Calculated properties

r2SCAN+rVV10 with HSE06 band edges predicts that I4/mmm Bi2O2Se(101) on Pna21 ZnCl2(010) has a VBO (Bi2O2Se − ZnCl2) of 1.78 eV.
r2SCAN+rVV10 with HSE06 band edges gives a cubic ZrO2(111)/trigonal SrZn2As2(0001) junction a VBO (ZrO2 − SrZn2As2) of -3.97 eV and a CBO (ZrO2 − SrZn2As2) of -0.0612 eV.